## Na2AuAs (Cmcm, #63)
r2SCAN with spin–orbit coupling results
remark: The undoped crystal's own electrons and holes change the coefficient by 10 μV/K or more up to 10¹⁹ per cm³ at 600 K and up to 10¹⁹ at 900 K, and the second set's often at heavier doping and lower temperature too. Those values, of which some even have their sign reversed, hang on the gap, and on giving electrons and holes the same relaxation time. r2SCAN usually makes a gap too narrow. HSE06 gives these bands a gap of 0.69 eV
σcc/τ at zero doping and T = 300 K: 0.0018 ×10¹⁸ per Ω m s
σcc/τ at zero doping and T = 600 K: 0.39 ×10¹⁸ per Ω m s
σcc/τ at zero doping and T = 900 K: 2.8 ×10¹⁸ per Ω m s

## Sr3Al2As4 (C2/c)
r2SCAN with spin–orbit coupling results
relaxation-time-normalized electrical conductivity of the undoped crystal along its most conductive axis at 900 K: 0.00095 ×10¹⁸ per Ω m s
undoped σ/τ along the second-best conducting axis at 900 K: 0.00047 ×10¹⁸ per Ω m s
lowest principal conductivity over scattering time at 900 K without doping: 0.00030 ×10¹⁸ per Ω m s

## Bi3InTe6 (R3m, #160)
HSE06 with spin–orbit coupling results
ratio of a-axis electrical conductivity to relaxation time at room temperature without doping: 0.97 ×10¹⁸ per Ω m s
ratio of a-axis electrical conductivity to relaxation time at 600 K without doping: 2.6 ×10¹⁸ per Ω m s
ratio of a-axis electrical conductivity to relaxation time at 900 K without doping: 4.5 ×10¹⁸ per Ω m s

## BiSiSe3 (R-3, #148)
HSE06 with spin–orbit coupling results
undoped electrical conductivity over relaxation time at 600 K: 0.0024 ×10¹⁸ per Ω m s
undoped electrical conductivity over relaxation time at 900 K: 0.046 ×10¹⁸ per Ω m s

## AuAsO3 (C2/m)
HSE06 with spin–orbit coupling results
relaxation-time-normalized electrical conductivity of the undoped crystal along its most conductive axis at room temperature: 0.0060 ×10¹⁸ per Ω m s
relaxation-time-normalized electrical conductivity of the undoped crystal along its most conductive axis at 600 K: 0.28 ×10¹⁸ per Ω m s
relaxation-time-normalized electrical conductivity of the undoped crystal along its most conductive axis at 900 K: 1.3 ×10¹⁸ per Ω m s
undoped σ/τ along the second-best conducting axis at room temperature: 0.0038 ×10¹⁸ per Ω m s
undoped σ/τ along the second-best conducting axis at 600 K: 0.17 ×10¹⁸ per Ω m s
undoped σ/τ along the second-best conducting axis at 900 K: 0.75 ×10¹⁸ per Ω m s

## CuCo4GaS8 (F-43m, #216)
r2SCAN with spin–orbit coupling results
remark: The undoped crystal's own electrons and holes change the coefficient by 10 μV/K or more up to 10¹⁸ per cm³ at 600 K and up to 10²⁰ at 900 K, and the second set's often at heavier doping and lower temperature too. Those values, of which some even have their sign reversed, hang on the gap, and on giving electrons and holes the same relaxation time. r2SCAN usually makes a gap too narrow. HSE06 gives these bands a gap of 1.56 eV
undoped electrical conductivity over relaxation time at 600 K: 0.0084 ×10¹⁸ per Ω m s
undoped electrical conductivity over relaxation time at 900 K: 0.23 ×10¹⁸ per Ω m s

## Ag2HgGeSe3S (Cm, #8)
HSE06 with spin–orbit coupling results
undoped electrical conductivity over relaxation time at 600 K: 0.0012 ×10¹⁸ per Ω m s
undoped electrical conductivity over relaxation time at 900 K: 0.036 ×10¹⁸ per Ω m s

## Sr2PtTiO6 (I4/m, #87)
r2SCAN with spin–orbit coupling results
remark: The undoped crystal's own electrons and holes change the coefficient by 10 μV/K or more up to 10¹⁸ per cm³ at 900 K, and the second set's often at heavier doping and lower temperature too. Those values hang on the gap, and on giving electrons and holes the same relaxation time. r2SCAN usually makes a gap too narrow. HSE06 gives these bands a gap of 2.48 eV
ratio of a-axis electrical conductivity to relaxation time at 600 K without doping: 0.00015 ×10¹⁸ per Ω m s
ratio of a-axis electrical conductivity to relaxation time at 900 K without doping: 0.015 ×10¹⁸ per Ω m s
σcc/τ at zero doping and T = 600 K: 4.1e-05 ×10¹⁸ per Ω m s
σcc/τ at zero doping and T = 900 K: 0.0065 ×10¹⁸ per Ω m s